[r2SCAN meta-GGA] CaPtGe2 (Immm): lightness (L*) = 75, a* coordinate in CIELAB color space = 0.00, b* = 4, chroma (C*ab) = 4
[HSEsol] CrMoP2 (P-6m2), P-6m2 order with 6% unlike pairs (remark: doubtful: it includes the strain energy of another functional's geometry): E − E(P-6m2 order, 12% unlike pairs) = 3.338 meV per atom
[r2SCAN meta-GGA] rutile SnO2 (P42/mnm), Ga on Sn's site next to Zn on Sn's site (remark: the host may rearrange around Ga_Sn–Zn_Sn(-1)): (2-/-) double acceptor level above the valence band = 0.56 eV
[DFT-LDA] SrLa2ZrO6 (R-3) (remark: doubtful: it includes the strain energy of another functional's geometry): formation energy per atom = -3.65 eV per atom
[r2SCAN with HSE06 band edges] Y6TeO12 (R-3), Sb atom occupying a Te lattice site (Sb_Te) (remark: further charges may be stable): (-/0) acceptor level above the valence band = 1.08 eV, (-/0) acceptor level below the conduction band = 3.67 eV
[HSE06 hybrid DFT] InBrF (C2/m): theoretical smallest direct gap = 3.45 eV, theoretical band gap with SOC = 3.24 eV
[r2SCAN with HSE06 band edges] tetragonal SrZrO3, La atom occupying a Sr lattice site (La_Sr), in the growth that favours it most (remark: further charges may be stable; The perfect crystal gains by a distortion that a defect or a carrier set off in another calculation, so it is probably unstable at 0 K, and these numbers are for the undistorted form): energy of defect formation with the Fermi level at the gap centre = -1.81 eV
[r2SCAN meta-GGA] NbTaSi2C4 (P3m1), -2.4% uniaxial strain along [11-20]: near-Fermi-level density of states (DOS, window half-width ≈ 0.2 eV) = 0.359 states/eV per atom, strain energy = 8.097 meV per atom, uniaxial stress σ (positive in tension) = -8.750 GPa
[HSE06+D3] WMoS4 (Pm): mean atomic volume = 16.6 Å3/atom
[r2SCAN meta-GGA] Hf5Ge3 (P63/mcm), at 300 K (remark: metallic, and in good metals electrons carry most of the heat; the lattice part leaves out scattering by electrons, so may be too high): Wiedemann–Franz electronic thermal conductivity at 300 K = 20 W/(m·K), lattice contribution to the thermal conductivity parallel to a = 7.0 W/(m·K), phonon thermal conductivity along b = 7.0 W/(m·K), c-axis phonon thermal conductivity kph = 11 W/(m·K)
[r2SCAN+rVV10, against HSE06's band edges] Li2Mg2Hg3Al2S9 (Cm), P on S's site: donor ionization energy = 2.08 eV, energy of the defect's acceptor level (E_VBM = 0) = 0.88 eV, deepest defect level measured from the nearest band edge = 0.88 eV, acceptor-related emission peak energy = 1.52 eV, classical energy barrier to non-radiative capture at the defect = 1.49 eV
[r2SCAN meta-GGA] Sr(SCN)2 (C2/c): hole polaron coupling constant (Froehlich alpha) = 5.70, mean energy of the longitudinal polar phonons = 26 meV
[r2SCAN+rVV10] Sn3GeS6 (P21/m): S 3p PDOS per atom integrated over occupied states = 4.5, centroid of the occupied S 3p PDOS (E_VBM = 0) = -3.13 eV
[r2SCAN with HSE06 band edges] α-PbO2-type GeO2, Al atom occupying a Ge lattice site (Al_Ge), in the growth that favours it most (remark: further charges may be stable): charge-state +1 formation energy (EF at the VB maximum) = 2.29 eV, charge-state 0 formation energy (EF at the VB maximum) = 1.47 eV, charge-state -1 formation energy (EF at the VB maximum) = 2.71 eV
[r2SCAN+rVV10 with HSE06 band edges] 1L-PtSeTe/1L-WS2: electron barrier from WS2 into PtSeTe = 0.0416 eV
[PBEsol+DMFT] Ni5GeAs (P4/mmm): maximum PM-phase persistent d-shell moment = 0.061 Bohr magnetons, largest instantaneous d-shell magnetic moment = 0.996 Bohr magnetons, effective mass enhancement = 1.365